{"formula": "Rb2CuAuC4", "sg": "Pmmm, #47", "xc": "PET-OMat-S (machine-learned potential)", "unit cell volume (Z = 1) [Å³]": 214.8}
{"formula": "WSe3", "sg": "Immm, #71", "xc": "r²SCAN+rVV10", "unit cell volume [Å³]": 492.5, "number of atoms in the cell": 16}
{"formula": "2H-MoSeS", "xc": "r²SCAN+rVV10", "cell volume V [Å³]": 116.8, "number of atoms in the cell": 6}
{"formula": "InAlPSb", "sg": "Pmm2", "xc": "MACE-MPA-0 (machine-learned potential)", "volume of the unit cell [Å³]": 110.5, "number of atoms in the cell": 4}
{"formula": "TlPbBr3", "sg": "Cmcm, #63", "xc": "PET-OMat-S (machine-learned potential)", "unit cell volume (Z = 4) [Å³]": 735.7}
{"formula": "MgGa2C2", "sg": "P3, #143", "xc": "DFT (r2SCAN)", "unit cell volume [Å³]": 1110, "number of atoms in the cell": 75}
{"formula": "ordered Si0.5Sn0.5", "sg": "Pm, #6", "xc": "GFN1-xTB (tight binding)", "cell volume [Å³]": 207.9, "number of atoms in the cell": 8}
{"formula": "Mo2O2BrCl5", "sg": "Cm, #8", "xc": "r²SCAN+U+rVV10", "volume of the conventional unit cell [Å³]": 914.8, "number of formula units Z": 4}